DFT results

La$_2$Ni$_4$AuAs$_3$ [P-4m2]; r²SCAN; permittivity at 633 nm (ε1): 1.6; permittivity at 633 nm (ε2): 15
LaIrPdSn$_2$ [P4/nmm]; r²SCAN; permittivity at 633 nm (ε1): -3.0; permittivity at 633 nm (ε2): 9.7
Ba$_2$YPd$_3$Sb$_4$ [P-4m2]; r²SCAN+rVV10; permittivity at 633 nm (ε1): 5.8; permittivity at 633 nm (ε2): 9.1
MgAg$_2$In [P6$_3$/mmc]; r²SCAN; permittivity at 633 nm (ε1): 4.1; permittivity at 633 nm (ε2): 31